Within r²SCAN, Mg2Hg3Te5 (I-4m2) is found to have a unit-cell volume of 695.8 Å³ and a number of formula units Z of 2. Within r2SCAN+rVV10, PtSnF7 (C2) is found to have a unit-cell volume of 972.7 Å³ and a number of formula units Z of 8. Ta3Mn2FeC (Fd-3m) was studied in GGA-PBE, where its unit-cell volume (112 atoms) equals 1488 Å³. Ba2RuTaO6 (P4/mmm) was studied in MACE-MPA-0 (machine-learned potential), where its unit-cell volume equals 140.2 Å³ and its number of formula units Z equals 1. Zr2AuZn (Cmmm) was studied in MS-PBEl, where its unit-cell volume equals 151.6 Å³ and its number of formula units Z equals 2. Within PET-OMat-S (machine-learned potential), W2CoB2 (Immm) is found to have a unit-cell volume (10 atoms) of 103.3 Å³ and a volume per atom of 10.33 Å³. Within HSE06+D3(BJ), zirconium(IV) selenide (ZrSe2) (R-3m) is found to have a unit-cell volume (hexagonal axes, Z = 6) of 434.1 Å³. Within r2SCAN+rVV10, InGaS2 (R3m) is found to have a unit-cell volume (hexagonal axes) of 287.0 Å³ and a number of formula units Z of 3. Within GGA-PBEsol, SrMgGe3 (Cmcm) is found to have a unit-cell volume (Z = 4) of 458.4 Å³. Ca2Pt4Si3As (P-4m2) was studied in r²SCAN, where its unit-cell volume (Z = 1) equals 179.4 Å³. Within r2SCAN+rVV10, Ba3Au3P2 (Cmcm) is found to have a unit-cell volume (Z = 4) of 908.2 Å³. Within GGA-PBEsol, PrTeCl (P4/nmm) is found to have a unit-cell volume of 157.1 Å³ and a number of atoms in the cell of 6.